VLi3S2Se2 in Cmm2, #35 by DFT (PBEsol) => unit cell volume (16 atoms) 429.6 Å³
CrMnBO4 in Pnma, #62 by r2SCAN+U => unit cell volume 261.8 Å³, number of formula units Z 4, volume per atom 9.350 Å³